First-principles data

Crystal; Symmetry; System; Functional; Remark; Result
Ag5LaBa2S6; C2/m; fluorine incorporated on the sulfur sublattice (FS), lattice site 4i, frac. coords [0.41, 0, 0.26]; DFT-HSE06; -; "(+/-) CTL above the VBM 1.65 eV; (+/-) CTL below the CBM 0.61 eV"
ScVO4; Cmcm; V vacancy; r2SCAN with HSE06 band edges; further charges may be stable; "(2+/+) CTL above the VBM 1.73 eV; (2+/+) CTL below the CBM 2.90 eV; (+/0) CTL above the VBM 1.79 eV; (+/0) CTL below the CBM 2.84 eV"
marcasite-type ruthenium ditelluride; Pnnm; antimony incorporated on the tellurium sublattice (SbTe); DD-RSH-CAM; further charges may be stable; "(0/-) CTL above the VBM 0.01 eV; (0/-) CTL below the CBM 0.94 eV"
lithium hexafluorohafnate; P-31m; scandium incorporated on the hafnium sublattice (ScHf); r2SCAN with HSE06 band edges; further charges may be stable; "(0/-) CTL above the VBM 3.32 eV; (0/-) CTL below the CBM 6.58 eV"
SrSn2Cl6·5H2O; C2/c; fluorine incorporated on the oxygen sublattice (FO), 4e (0, 0.22, 0.25); DD-RSH-CAM; -; "(+/-) CTL above the VBM 3.12 eV; (+/-) CTL below the CBM 3.04 eV"
RbI3; Pnma; interstitial H; DFT-HSE06; further charges may be stable; "(+/-) CTL above the VBM 1.21 eV; (+/-) CTL below the CBM 1.37 eV"
bismuth selenite; P2_1/c; chlorine incorporated on the oxygen sublattice (ClO), 4e (0.06, 0.05, 0.43); DFT-HSE06; -; "(+/0) CTL above the VBM 2.63 eV; (+/0) CTL below the CBM 2.15 eV; (0/-) CTL above the VBM 2.95 eV; (0/-) CTL below the CBM 1.83 eV"
indium phosphide; -; carbon–phosphorus defect pair (CP–PIn); DFT-r2SCAN; -; "(+/0) CTL above the VBM 0.97 eV; (0/-) CTL above the VBM 1.05 eV"
SnCaSr; Pnma; nitrogen incorporated on the tin sublattice (NSn); r2SCAN with HSE06 band edges; -; "(+/0) CTL above the VBM 0.39 eV; (+/0) CTL below the CBM 0.28 eV"
B-tantalum pentoxide; C2/c; ruthenium incorporated on the tantalum sublattice (RuTa); r2SCAN with HSE06 band edges; further charges may be stable; "(-/2-) CTL above the VBM 3.18 eV; (-/2-) CTL below the CBM 1.51 eV; (2-/3-) CTL above the VBM 3.73 eV; (2-/3-) CTL below the CBM 0.96 eV"
rutile tin dioxide; -; beryllium incorporated on the tin sublattice (BeSn); DD-RSH-CAM; -; "(2+/+) CTL above the VBM 2.15 eV; (2+/+) CTL below the CBM 1.99 eV; (-/2-) CTL above the VBM 2.87 eV; (-/2-) CTL below the CBM 1.27 eV"
Al2Ag2SeS3; C2; selenium on the aluminum site (SeAl); r2SCAN with HSE06 band edges; -; "(2-/3-) CTL above the VBM 2.68 eV; (2-/3-) CTL below the CBM 0.23 eV"
HgAg2GeTe2S2; C2; hydrogen interstitial (H_i); r2SCAN+rVV10 with HSE06 band edges; -; "(+/0) CTL above the VBM 0.85 eV; (+/0) CTL below the CBM 0.01 eV"
CdCu2GeTe2S2; C2; hydrogen interstitial (H_i); DFT-HSE06; -; "(+/0) CTL above the VBM 1.04 eV; (+/0) CTL below the CBM 0.00 eV"
ilmenite-type zinc metatitanate; -; aluminum incorporated on the titanium sublattice (AlTi); DFT-HSE06; -; "(2+/+) CTL above the VBM 0.43 eV; (2+/+) CTL below the CBM 4.45 eV; (+/-) CTL above the VBM 0.97 eV; (+/-) CTL below the CBM 3.91 eV"
ordered Cd0.5Zn0.5Se; I-42d; aluminum incorporated on the zinc sublattice (AlZn); r2SCAN+rVV10 with HSE06 band edges; -; "(+/0) CTL above the VBM 1.88 eV; (+/0) CTL below the CBM 0.02 eV"
Ge2S3; Pnma; P on S's site, site 4c at 0.03 0.25 0.4; r2SCAN+rVV10 with HSE06 band edges; further charges may be stable; "(+/-) CTL above the VBM 0.08 eV; (+/-) CTL below the CBM 0.91 eV"
Na2RbBO3; Pmmn; interstitial oxygen (O_i); r2SCAN with HSE06 band edges; further charges may be stable; "(0/-) CTL above the VBM 2.30 eV; (0/-) CTL below the CBM 2.55 eV; (-/2-) CTL above the VBM 3.33 eV; (-/2-) CTL below the CBM 1.52 eV"
rutile magnesium fluoride; P4_2/mnm; zinc incorporated on the magnesium sublattice (ZnMg); r2SCAN with HSE06 band edges; further charges may be stable; "(+/0) CTL above the VBM 2.13 eV; (+/0) CTL below the CBM 7.34 eV; (0/2-) CTL above the VBM 9.21 eV; (0/2-) CTL below the CBM 0.26 eV"
CdCuAgGeSe4; I-4; fluorine incorporated on the selenium sublattice (FSe); r2SCAN+rVV10 with HSE06 band edges; -; "(+/-) CTL above the VBM 0.67 eV; (+/-) CTL below the CBM 0.15 eV"
YAG (Y3Al5O12); Ia-3d; W on Y's site; DD-RSH-CAM; -; "(0/-) CTL above the VBM 7.04 eV; (0/-) CTL below the CBM 1.10 eV"
alpha-quartz silica; -; hafnium–sulfur defect pair (HfSi–SO); DFT-r2SCAN; -; (+/0) CTL above the VBM 1.31 eV
α-beryllium iodide; -; tellurium incorporated on the iodine sublattice (TeI); r2SCAN+rVV10 with HSE06 band edges; -; "(+/0) CTL above the VBM 0.73 eV; (+/0) CTL below the CBM 4.05 eV; (0/-) CTL above the VBM 2.17 eV; (0/-) CTL below the CBM 2.61 eV"
BaPt2S3; P41212; Cl on S's site, site 8b at 0.17 0.26 0.75; DD-RSH-CAM; -; "(+/0) CTL above the VBM 1.82 eV; (+/0) CTL below the CBM 0.67 eV; (0/-) CTL above the VBM 2.16 eV; (0/-) CTL below the CBM 0.33 eV"